Calculated properties

Sc2TiS4 (Cmmm) was studied in WC, where its unit cell volume equals 259.1 Å³ and its number of atoms in the cell equals 14. Within MACE-MPA-0 (machine-learned potential), GeSiSn (Cm) is found to have a unit cell volume (12 atoms) of 309.5 Å³. Within PBEsol, MgO6PbSn2 (P4/mmm) is found to have a unit-cell volume of 130.9 Å³, a number of formula units Z of 1 and a volume per atom of 13.09 Å³. Within r2SCAN, FeN3PuSr (P21/m) is found to have a unit-cell volume of 191.5 Å³ and a number of formula units Z of 2. B33 HfPt (Cmcm) was studied in revPBE, where its unit cell volume (8 atoms) equals 154.0 Å³. In4Sc4Ti3Zr (C2/m) was studied in PBEsol, where its unit-cell volume (24 atoms) equals 494.2 Å³ and its volume per atom equals 20.59 Å³. AgFrLi2S2 (C2/m) was studied in r2SCAN, where its conventional cell volume (Z = 2) equals 393.4 Å³. ilmenite-type NiMnO3 (R-3) was studied in r2SCAN+U, where its volume of the unit cell (hexagonal axes) equals 284.1 Å³ and its number of formula units Z equals 6. Within r2SCAN+D3(BJ), Sc2SiTe5Y3 (C2/m) is found to have a cell volume V of 640.8 Å³, a number of formula units Z of 2 and a volume per atom of 29.13 Å³. Ge3Si2C (P3m1) was studied in r2SCAN, where its volume of the conventional unit cell equals 218.4 Å³ and its number of atoms in the cell equals 12. F7InKTl (Amm2) was studied in PBEsol, where its unit cell volume equals 314.0 Å³ and its number of formula units Z equals 2. Within r2SCAN+U, Li7Mo8O16 (Cm) is found to have a unit cell volume (62 atoms) of 657.8 Å³. Fe2O6PaTi (P1) was studied in r2SCAN+U, where its unit-cell volume (Z = 1) equals 121.1 Å³. Within WC, rock-salt PbTe is found to have a cell volume (Z = 4) of 269.9 Å³ and a volume per atom of 33.74 Å³. Within r2SCAN, S5SbY6 (C2/m) is found to have a cell volume V (24 atoms) of 541.9 Å³. Cu8Ga7MoO16 (P1) was studied in r2SCAN, where its cell volume V equals 376.3 Å³ and its number of atoms in the cell equals 32. Within PBEsol, AlIn2N6Sc3 (Cm) is found to have a unit cell volume (Z = 2) of 327.7 Å³. Within LDA, Y3PdIn2Al3 (P-62m) is found to have a cell volume of 186.3 Å³, a number of atoms in the cell of 9 and a volume per atom of 20.70 Å³. Within PET-OMat-S (machine-learned potential), CrGa6La2 (Fm-3m) (remark: not the ground state) is found to have a unit cell volume (Z = 4) of 730.6 Å³. Ca2ScIn2GaO8 (Pmc21) was studied in HSE06, where its cell volume V (Z = 2) equals 329.0 Å³. B3 MgO was studied in PET-MAD-S 1.6 (machine-learned potential), where its unit-cell volume (Z = 4) equals 95.23 Å³ and its volume per atom equals 11.90 Å³. Na4SnO3 (Cc) was studied in HSEsol, where its cell volume equals 520.0 Å³ and its number of atoms in the cell equals 32. Within PBEsol, AsCdGeP (R3m) is found to have a cell volume (hexagonal axes) of 289.7 Å³ and a number of formula units Z of 3. zinc-blende NNb (F-43m) was studied in PET-OMat-S (machine-learned potential), where its unit cell volume equals 109.8 Å³ and its number of atoms in the cell equals 8. AlAsB3Sb3 (R3m) was studied in PET-OMAD-S (machine-learned potential), where its conventional cell volume (hexagonal axes) equals 456.0 Å³ and its number of formula units Z equals 3. Within LAK, AlCdLaY (F-43m) is found to have a unit cell volume (16 atoms) of 451.9 Å³. KLiO2Zn (C2/m) was studied in HSE06+D3, where its unit-cell volume (Z = 4) equals 254.8 Å³. Within AM05, BrSbSr (Fdd2) is found to have a volume of the conventional unit cell of 823.8 Å³ and a number of atoms in the cell of 24. Within PBE, Ge3O4Sn (Cmmm) is found to have a cell volume of 227.7 Å³, a number of formula units Z of 2 and a volume per atom of 14.23 Å³. VO2(B) (C2/m) was studied in PBEsol, where its unit cell volume (24 atoms) equals 265.9 Å³. Within PBE, FV2 (Fmmm) is found to have a conventional cell volume of 153.1 Å³ and a number of formula units Z of 4. CSiSn2 (Cm) was studied in r2SCAN, where its volume of the unit cell equals 172.2 Å³ and its number of formula units Z equals 2.